crystal  space group  method  calculated band gap [eV]
LiHf2N3  P-3m1  rSCAN  2.29
monoclinic Ag2CO2Br2  No. 12  HSE  3.01
monoclinic CoNiIr2  No. 8  r²SCAN  0.00
tetragonal Zr3Ni4Sb2As2  No. 121  GGA-PBEsol  0.49